Simulation summary

## L12 TiIr3 (space group Pm-3m)
PBE results
E$_f$: -0.72 eV/atom